crystal & space group & method & DOS(E_F) [per eV per atom] \\
\hline
ScHfPt4Ge2 & Amm2 & r²SCAN & 0.28 \\
HfZr4C4 & I4/m, tetragonal & r²SCAN & 0.24 \\
Hf3Cu4Ge4 & Immm, orthorhombic & r²SCAN & 0.40 \\
Mg14NiBi & P-6m2 & r²SCAN & 0.41 \\
Y3IrAl3Si2 & P-62m, hexagonal & r²SCAN & 0.24 \\
GaRhO4 & P21/c, monoclinic & r²SCAN & 0.11 \\
NiPd2Cu & P4/mmm & r²SCAN & 0.67 \\
BiSc5Te4 & Immm, orthorhombic & r2SCAN+rVV10 & 0.66 \\
Ti2Nb5 & I4/mmm, tetragonal & r²SCAN & 1.41 \\
Mg3ZnGa3 & C2/m, monoclinic & r²SCAN & 0.28 \\
ScPt6Sn & P4/mmm & r²SCAN & 0.52 \\
La2Ni3CuGa4 & P-4m2, tetragonal & r²SCAN & 0.73 \\
Au2GeP2 & C2/m, monoclinic & r²SCAN & 0.31 \\
Ca2Ag2In3 & C2/m, monoclinic & r²SCAN & 0.41 \\
Ba2AgIn4Ga3 & P-4m2, tetragonal & r²SCAN & 0.30 \\
La6NiRhIn2 & P-1 & r²SCAN & 0.78 \\
Ta2GeC & R3m, rhombohedral & r²SCAN & 0.23 \\
Y5Ni2Al3 & Cmcm, orthorhombic & r²SCAN & 0.74 \\
NpHTeI & R3m, rhombohedral & r2SCAN+rVV10 & 0.43 \\
HfTi2PdN & P4/mmm, tetragonal & r²SCAN & 0.47 \\
NiPdTe6 & R-3, rhombohedral & r2SCAN+rVV10 & 0.40 \\
Sr4Pd2Pt & R-3m, rhombohedral & r²SCAN & 0.41 \\
Ba4SnSbO & Cmcm, orthorhombic & r2SCAN+rVV10 & 0.43 \\
BiMgTiO5 & P21/c & r²SCAN & 0.17 \\